When CrPt$_{5}$Si (P4/mmm) is calculated with DFT (r2SCAN), the unit cell volume (Z = 1) is 106.0 Å³.